Calculated properties

SCAN run on GaAlBAs3 (Cm, monoclinic) finished: volume of the unit cell = 233.6 Å³, number of formula units Z = 2
DFT-PBEsol run on Pb2Si (Imma, orthorhombic) finished: cell volume V = 382.7 Å³, number of atoms in the cell = 12
r2SCAN+rVV10 run on C10H8Br2N2Pd (C2/c) finished: volume of the unit cell = 1056 Å³, number of formula units Z = 4
PET-MAD-S 1.6+D3(BJ) (machine-learned potential) run on InAlAsSb (Pmn2_1, orthorhombic) finished: unit cell volume (8 atoms) = 227.2 Å³, volume per atom = 28.40 Å³
LAK run on CaAl4O7 (C2/c) finished: unit cell volume (Z = 4) = 601.4 Å³
DFT-HSE06 run on cubic Laves phase ZrNi2 finished: cell volume = 330.6 Å³, number of atoms in the cell = 24
DFT-PBEsol run on TaNbN2 (Pmm2, orthorhombic) finished: cell volume V = 42.55 Å³, number of formula units Z = 1
DFT (LDA) run on CdZn4Se5 (I-4m2) finished: volume of the conventional unit cell = 457.6 Å³, number of atoms in the cell = 20, volume per atom = 22.88 Å³
DFT-r2SCAN run on BaMnSb2 (P4/nmm, tetragonal) finished: unit-cell volume (Z = 2) = 248.0 Å³
DFT-r2SCAN run on CaCu2Ga5 (Immm, orthorhombic) finished: conventional cell volume (16 atoms) = 272.5 Å³, volume per atom = 17.03 Å³
r2SCAN+U run on Rb4UBr7 (C2/m, monoclinic) finished: conventional cell volume (24 atoms) = 1058 Å³
DFT-PBEsol run on Cu2PdSn (Fm-3m) finished: cell volume = 231.6 Å³, number of formula units Z = 4